DFT results

| crystal | space group | method | SCPH stabilisation temperature with a machine-learned force field corrected to the r2SCAN level [K] | anharmonicity measure σ^A at 300 K without zero-point motion (SCPH, r2SCAN-corrected potential) | static-limit frequency of the lowest-lying mode that doubles the unit cell, from SCPH at 300 K with a machine-learned potential corrected to the r2SCAN level [cm^-1] | lowest static optical phonon frequency at Γ (SCPH, r²SCAN-corrected potential, 300 K) [cm^-1] | lowest static phonon frequency in the supercell at 300 K (SCPH, r2SCAN-corrected potential) [cm^-1] | S$_{vib}$ (300 K, SCPH, r2SCAN-corrected MLIP) [J/(mol K)] |
|---|---|---|---|---|---|---|---|---|
| CaF$_6$Ni | R$\bar{3}$ | self-consistent phonons (a learned potential corrected by r2SCAN, on DFT's structure as the potential relaxed it when warm) | 0.0 | 0.25 | 42 | 110 | 31 | 182.4 |